{"compound": "hexagonal Ru", "space_group": "#194", "method": "DFT-PBE", "conventional cell volume (4 atoms) [Å³]": 55.22}
{"compound": "cubic K₂RuNbO₆", "space_group": "#225", "method": "DFT-r2SCAN", "conventional cell volume [Å³]": 488.4, "number of atoms in the cell": 40}
{"compound": "tetragonal Sc₂Ag₃", "space_group": "#139", "method": "SG4", "conventional cell volume [Å³]": 186.8, "number of atoms in the cell": 10}
{"compound": "Ru3Ir", "space_group": "R-3m", "method": "PET-OMat-S (machine-learned potential)", "conventional cell volume (hexagonal axes) [Å³]": 167.8, "number of atoms in the cell": 12, "volume per atom [Å³]": 13.98}
{"compound": "tetragonal TiSiC₂", "space_group": "#115", "method": "PET-OMat-S (machine-learned potential)", "conventional cell volume (4 atoms) [Å³]": 47.85}
{"compound": "LaZrAsO", "space_group": "P4/nmm", "method": "DFT-r2SCAN", "conventional cell volume [Å³]": 169.8, "number of formula units Z": 2}
{"compound": "hexagonal diamond Si", "space_group": "P63/mmc", "method": "DFT-PBEsol", "conventional cell volume (4 atoms) [Å³]": 80.20, "volume per atom [Å³]": 20.05}
{"compound": "rhombohedral MgTiN₂", "space_group": "#155", "method": "DFT-r2SCAN", "conventional cell volume (hexagonal axes) [Å³]": 469.9, "number of formula units Z": 12}
{"compound": "Al3NPAs", "space_group": "Imm2", "method": "DFT-r2SCAN", "conventional cell volume (12 atoms) [Å³]": 204.8}
{"compound": "trigonal B₂NP", "space_group": "#164", "method": "rVV10", "conventional cell volume [Å³]": 32.00, "number of formula units Z": 1}
{"compound": "C3Si3N8", "space_group": "Pm", "method": "DFT-PBEsol", "conventional cell volume (14 atoms) [Å³]": 116.2}
{"compound": "tetragonal LiCd₂GaO₄", "space_group": "#121", "method": "MACE-MPA-0 (machine-learned potential)", "conventional cell volume (Z = 2) [Å³]": 226.1}
{"compound": "tetragonal RhBe₃", "space_group": "#139", "method": "DFT-r2SCAN", "conventional cell volume (Z = 4) [Å³]": 151.8}
{"compound": "tetragonal K₃AsS₄", "space_group": "#121", "method": "DFT-PBEsol", "conventional cell volume (16 atoms) [Å³]": 555.8}
{"compound": "triclinic ScAl₅As₅Se", "space_group": "#1", "method": "DFT-HSE06", "conventional cell volume [Å³]": 224.9, "number of formula units Z": 1}
{"compound": "tetragonal Tl₂AsBi", "space_group": "#122", "method": "DFT-r2SCAN", "conventional cell volume (16 atoms) [Å³]": 570.0}